{"compound": "FeSi₂", "space_group": "Cmce, orthorhombic", "method": "r2SCAN", "conduction band edge slope dE_c/dT at 300 K with fixed lattice parameters [meV/K]": -0.18, "fixed-lattice zero-point renormalisation of the conduction band edge [meV]": -65, "fixed-lattice ΔE_CBM(300 K) [meV]": -94}